First-principles data

* gallium(III) telluride (Ga₂Te₃) (space group I4₁md), (001) plane strained biaxially by +1.5%: DFT (LDA) cell volume per atom 33.7 Å³/atom
* GdCuOSe (space group P4/nmm): DFT (r2SCAN) (remark: without LO-TO splitting) maximum zone-center phonon frequency (no LO-TO splitting) 504 cm^-1
* Tl₂SeBr₆ (space group I4/m), (101)-oriented surface, 5.9 Å thick: DFT (LDA) computed E_gap 1.96 eV
* Ca₂TeO₅ (space group C2/c), holes: HSE06+SOC maximum power factor divided by relaxation time at 300 K 8.1 ×10¹⁰ W/(m K² s), maximum power factor divided by relaxation time at 600 K 23 ×10¹⁰ W/(m K² s), maximum power factor divided by relaxation time at 900 K 33 ×10¹⁰ W/(m K² s)
* Sc₅TiIn₂ (space group Amm2): DFT (r2SCAN) mean Bader atomic volume of scandium 15.3 Å3, mean Bader atomic volume of titanium 26.2 Å3, mean Bader atomic volume of indium 38.0 Å3
* ordered Sn₀.₇₅Ge₀.₂₅S (space group R3): r2SCANh total (electronic + ionic) dielectric constant 18.9
* Sc5Co4Ni (space group P4/mmm): DFT (r2SCAN) real part of the dielectric constant at a wavelength of 633 nm 5.0, imaginary relative permittivity (2nk) at 633 nm 13
* mullite-type LaMn₂O₅, absolute temperature 300 K: r2SCAN+U κ_L 11 W/m·K, isotopically pure lattice thermal conductivity 11 W/m·K, lattice thermal conductivity of a polycrystal with 100 nm grains 5.8 W/m·K, lattice heat diffusivity 4.3 mm²/s, constant-volume volumetric heat capacity ρc_v 2.61 MJ/(m³ K), C_v-weighted anharmonic phonon linewidth as % of frequency 1.0
* potassium dimolybdate (K₂Mo₂O₇) (space group C2/m): DFT (r2SCAN) electron effective mass m_n* (density of states) 13 m₀, CB effective density of states at 300 K 1.2e+21 cm⁻³, energy of the next conduction band above the lowest one 0.00 eV, m_h* 17 m₀, hole density-of-states effective mass 13 m₀, VB effective density of states at 300 K 1.2e+21 cm⁻³
* thallium(I) sulfide (Tl₂S) (space group C2/m): DFT (r2SCAN) d_avg (Tl site to first-shell neighbours) 2.987 Å
* Mg₃VO₄ (space group Cmmm), absolute temperature 300 K: r2SCAN+U phonon frequency below which 50% of the heat is carried for a grain size of 100 nm 209 cm^-1, phonon frequency below which 90% of the heat is carried for a grain size of 100 nm 374 cm^-1
* SrMgSi (space group Pnma), P_{Si}, optimal growth conditions for forming the defect: r2SCAN with HSE06 band edges defect formation energy E^f for a mid-gap Fermi level 0.31 eV